DFT results

crystal, space group, theory, remark, result
Ac3FeO6, Cmc21, r2SCAN+U, -, total magnetic moment 5.0 μB/formula unit
Al2InVCa2S8, P-42m, PBEsol, another spin order may be lower, magnetic moment 2.00 μB/formula unit